DFT results

We ran r²SCAN+rVV10 with HSE06 band edges on Se on Cd's site in Cd3Te2Se (Cc) (site 4a at 0.0 0.24 0.52, in the growth that favours it most) (remark: further charges may be stable) and found that its E<sub>form</sub> (E<sub>F</sub> at midgap) is 1.93 eV. When a substitutional S impurity at the Cl site (S<sub>Cl</sub>) in Tb<sub>2</sub>SiCl<sub>2</sub> (P-3m1, No. 164) (defect formation energy minimized over growth conditions) is calculated with r²SCAN+rVV10 with HSE06 band edges, the E<sub>form</sub> (E<sub>F</sub> at midgap) is 1.84 eV. We ran r²SCAN with HSE06 band edges on a substitutional Ti impurity at the Si site (Ti<sub>Si</sub>) in wurtzite silicon carbide (defect formation energy minimized over growth conditions) and found that its E<sub>form</sub> (E<sub>F</sub> at midgap) is 2.31 eV. When an O self-interstitial (O<sub>i</sub>) in Ba<sub>4</sub>AgAuO<sub>6</sub> (Cmcm, No. 63) (defect formation energy minimized over growth conditions) is calculated with r²SCAN with HSE06 band edges (remark: further charges may be stable), the E<sub>form</sub> (E<sub>F</sub> at midgap) is 0.87 eV. When N on Se's site in GaSe (C2/m) (site 4i at 0.34 0 0.32, in the growth that favours it most) is calculated with r²SCAN+rVV10 with HSE06 band edges, the E<sub>form</sub> (E<sub>F</sub> at midgap) is 1.70 eV. When a substitutional Al impurity at the B site (Al<sub>B</sub>) in c-boron phosphide (defect formation energy minimized over growth conditions) is calculated with r²SCAN with HSE06 band edges, the E<sub>form</sub> (E<sub>F</sub> at midgap) is 2.59 eV. When a substitutional Mg impurity at the Sc site (Mg<sub>Sc</sub>) in SrCuScSe<sub>3</sub> (P2<sub>1</sub>/m, No. 11) (defect formation energy minimized over growth conditions) is calculated with r²SCAN with HSE06 band edges (remark: further charges may be stable), the E<sub>form</sub> (E<sub>F</sub> at midgap) is -0.03 eV. We ran r²SCAN+rVV10 with HSE06 band edges on a substitutional Sb impurity at the Sn site (Sb<sub>Sn</sub>) in CdI2-type tin diselenide (defect formation energy minimized over growth conditions) and found that its E<sub>form</sub> (E<sub>F</sub> at midgap) is 0.18 eV. When a substitutional Tm impurity at the In site (Tm<sub>In</sub>) in In<sub>2</sub>SnO<sub>5</sub> (Cmcm, No. 63) (defect formation energy minimized over growth conditions) is calculated with r²SCAN with HSE06 band edges, the E<sub>form</sub> (E<sub>F</sub> at midgap) is 0.18 eV. We ran r²SCAN with HSE06 band edges on a substitutional F impurity at the Se site (F<sub>Se</sub>) in MgZnSeS (R3m, No. 160) (defect formation energy minimized over growth conditions) and found that its E<sub>form</sub> (E<sub>F</sub> at midgap) is 1.80 eV. We ran r²SCAN with HSE06 band edges on S vacancy in zinc-blende BeS (F-43m) (in the growth that favours it most) and found that its E<sub>form</sub> (E<sub>F</sub> at midgap) is 2.61 eV. When an Ag monovacancy (V<sub>Ag</sub>) in AgInTeS (Cc, No. 9) (defect formation energy minimized over growth conditions) is calculated with r²SCAN+rVV10 with HSE06 band edges, the E<sub>form</sub> (E<sub>F</sub> at midgap) is 0.39 eV. When a Ga monovacancy (V<sub>Ga</sub>) in luzonite-type In<sub>3</sub>GaAs<sub>4</sub> (P-43m, No. 215) (defect formation energy minimized over growth conditions) is calculated with r²SCAN+rVV10 with HSE06 band edges (remark: further charges may be stable), the E<sub>form</sub> (E<sub>F</sub> at midgap) is 2.27 eV. We ran r²SCAN+rVV10 with HSE06 band edges on N on Se's site in BaAg2GeSe4 (I222) (in the growth that favours it most) and found that its E<sub>form</sub> (E<sub>F</sub> at midgap) is 2.65 eV. We ran r²SCAN+rVV10 with HSE06 band edges on a Se self-interstitial (Se<sub>i</sub>) in MgCd<sub>4</sub>Se<sub>5</sub> (I-4, No. 82) (defect formation energy minimized over growth conditions) and found that its E<sub>form</sub> (E<sub>F</sub> at midgap) is 1.52 eV. When Ag on Hg's site in cinnabar (HgS) (P3221) (in the growth that favours it most) is calculated with r²SCAN+rVV10 with HSE06 band edges, the E<sub>form</sub> (E<sub>F</sub> at midgap) is 0.37 eV. We ran r²SCAN with HSE06 band edges on erbium incorporated on the indium sublattice in Al2InP3 (Cc) (optimal growth conditions for forming the defect) and found that its E<sub>form</sub> (E<sub>F</sub> at midgap) is 1.86 eV. We ran r²SCAN with HSE06 band edges on a substitutional B impurity at the Ge site (B<sub>Ge</sub>) in barium digermanide (Pnma, No. 62) (Wyckoff position 8d at (0.19, 0.06, 0.65), chemical potential limit that minimizes the defect formation energy) and found that its E<sub>form</sub> (E<sub>F</sub> at midgap) is 2.37 eV. When a substitutional Sn impurity at the Bi site (Sn<sub>Bi</sub>) in tetragonal scheelite bismuth vanadate (defect formation energy minimized over growth conditions) is calculated with r²SCAN with HSE06 band edges, the E<sub>form</sub> (E<sub>F</sub> at midgap) is 0.96 eV. When antisite Zn on the Sr sublattice (Zn<sub>Sr</sub>) in SrZn<sub>2</sub>As<sub>2</sub> (P-3m1, No. 164) (defect formation energy minimized over growth conditions) is calculated with r²SCAN with HSE06 band edges (remark: further charges may be stable), the E<sub>form</sub> (E<sub>F</sub> at midgap) is 0.61 eV. We ran r²SCAN with HSE06 band edges on interstitial H in Mg3HgO4 (Cmmm) (in equilibrium with the phases into which the crystal would decompose) (remark: further charges may be stable) and found that its E<sub>form</sub> (E<sub>F</sub> at midgap) is 1.43 eV. We ran r²SCAN with HSE06 band edges on a substitutional Be impurity at the B site (Be<sub>B</sub>) in cristobalite-type boron arsenate (defect formation energy minimized over growth conditions) (remark: further charges may be stable) and found that its E<sub>form</sub> (E<sub>F</sub> at midgap) is 0.55 eV. When S on Ge's site in Ge4Se3S (P-1) (site 2i at 0.24 0.87 0.38, in the growth that favours it most) is calculated with r²SCAN+rVV10 with HSE06 band edges, the E<sub>form</sub> (E<sub>F</sub> at midgap) is 1.79 eV. We ran r²SCAN with HSE06 band edges on a substitutional Ge impurity at the Ga site (Ge<sub>Ga</sub>) in beta-gallium oxide (C2/m, No. 12) (Wyckoff 4i, x = 0.09, y = 0, z = 0.29, growth conditions giving the defect its lowest formation energy) (remark: further charges may be stable) and found that its E<sub>form</sub> (E<sub>F</sub> at midgap) is -0.95 eV.